DFT results

Compound	Symmetry	Method	Small-sphere absorption in water over the 400–700 nm range [μm²/μm³]	Small-sphere absorption in water over the 700–1350 nm range [μm²/μm³]
Y₄Pd₃Pt	Pmm2	r²SCAN	21	7.2
ZnIn₆Sb₂	P6̄2m	r2SCAN+rVV10	6.4	2.3
L11 silver antimony telluride	-	r2SCAN+rVV10	5.6	1.6
BaSr4Mg5	P4/mmm	r²SCAN	33	10